compound  space group  method  distance to the next valence band [eV]
Tl6I5Br  C2/m  r2SCAN+rVV10  0.32